Simulation summary

FrTl(SO4)2 (space group R-3)
functional: DFT-r2SCAN
E_hull: 0.0 meV atom⁻¹
ρ_calc: 5.13 g cm⁻³
spin-orbit-corrected formation energy per atom: -1.495 eV atom⁻¹

YbRe3O12 (space group P63/m)
functional: DFT-r2SCAN
E_hull: 0.0 meV atom⁻¹
atomization energy per atom: 5.73 eV atom⁻¹
ρ_calc: 5.87 g cm⁻³
spin-orbit-corrected formation energy per atom: -2.053 eV atom⁻¹

ordered EuI1.5Br0.5 (space group P3m1)
functional: r2SCAN+rVV10
E_hull: 40 meV atom⁻¹
atomization energy per atom: 3.72 eV atom⁻¹
ρ_calc: 5.13 g cm⁻³
spin-orbit-corrected formation energy per atom: -1.931 eV atom⁻¹

Ag2SiP2 (space group I-42d)
functional: DFT-r2SCAN
E_hull: 0.0 meV atom⁻¹
atomization energy per atom: 3.55 eV atom⁻¹
ρ_calc: 5.53 g cm⁻³